Computed values

- Be3MgS6Zn2 [Pc]: DFT-r2SCAN unit cell volume 415.0 Å³, number of atoms in the cell 24, volume per atom 17.29 Å³